Simulation summary

## Fe3Pd5 (Pmm2)
MACE-MPA-0 (machine-learned potential) results
unit-cell volume (Z = 1): 115.4 Å³
volume per atom: 14.42 Å³

## B7N5P2 (R3m)
DFT (r2SCAN) results
unit-cell volume (hexagonal axes, 42 atoms): 312.3 Å³

## NiAgCu5 (R3m)
DFT (PBEsol) results
unit-cell volume (hexagonal axes, 21 atoms): 252.7 Å³

## In2Ga6AsPSb6 (Imm2)
DFT (r2SCAN) results
unit-cell volume: 908.1 Å³
number of formula units Z: 2

## Zn3NCl3 (Pm-3m)
DFT (PBEsol) results
unit-cell volume (7 atoms): 109.7 Å³

## CrVAs2 (P-3m1)
PET-OMat-S (machine-learned potential) results
unit-cell volume: 63.33 Å³
number of formula units Z: 1

## Cu2GeS2Se (Imm2)
MACE-MPA-0 (machine-learned potential) results
unit-cell volume (12 atoms): 237.2 Å³
volume per atom: 19.77 Å³

## LiSr3TaO6 (R-3c)
PW91 results
unit-cell volume (hexagonal axes, Z = 6): 949.6 Å³

## Ga3AlN3As (Pm)
r²SCAN-L results
unit-cell volume: 109.2 Å³
number of formula units Z: 1

## Pd5Ag2Au2Sn3 (Imm2)
PET-MAD-S 1.6 (machine-learned potential) results
unit-cell volume (Z = 2): 415.7 Å³

## DyNiGe3 (Cmmm)
DFT (PBE) results
unit-cell volume: 364.0 Å³
number of atoms in the cell: 20
volume per atom: 18.20 Å³

## stishovite (SiO2) (P42/mnm)
DFT (PBEsol) results
unit-cell volume (6 atoms): 47.13 Å³

## Y2Hf2Ir3 (R-3m)
MACE-MPA-0 (machine-learned potential) results
unit-cell volume (hexagonal axes): 444.6 Å³
number of formula units Z: 3

## SrCaRu2O6 (Pmc2_1)
DFT (r2SCAN) results
unit-cell volume (20 atoms): 235.2 Å³

## rhombohedral BaTiO3 (R3m)
PET-MAD-S 1.6 (machine-learned potential) results
unit-cell volume (hexagonal axes, 15 atoms): 195.6 Å³
volume per atom: 13.04 Å³

## B2NP (P-4m2)
PW91 results
unit-cell volume (4 atoms): 35.51 Å³

## TiVO4 (Cmmm)
MACE-MPA-0 (machine-learned potential) results
unit-cell volume: 127.0 Å³
number of formula units Z: 2
volume per atom: 10.58 Å³

## KAlTe2 (I4/mcm)
HISS results
unit-cell volume: 521.1 Å³
number of atoms in the cell: 16

## Y3AgZn (Cmcm)
DFT (r2SCAN) results
unit-cell volume (Z = 4): 508.4 Å³

## WC-type NbN (P-6m2)
r²SCAN+rVV10 results
unit-cell volume (Z = 1): 22.08 Å³

## AlB2-type HfB2 (P6/mmm)
rSCAN results
unit-cell volume: 29.64 Å³
number of atoms in the cell: 3

## Ba2Ag2SeTeF2 (P4mm)
hybrid DFT (HSE06) results
unit-cell volume: 191.1 Å³
number of atoms in the cell: 8

## zinc-blende HgS
WC results
unit-cell volume (8 atoms): 204.8 Å³

## Hf3Zr3CoAl2 (P-62m)
mBEEF results
unit-cell volume: 173.6 Å³
number of formula units Z: 1